Calculated properties

Task: estimate the r2SCAN result for Mo0.56Ni0.32Nb0.12 glass (remark: a learned potential made the glass; this method failed its lab check).
Answer: total thermal conductivity at 600 K 13.9 W m-1 K-1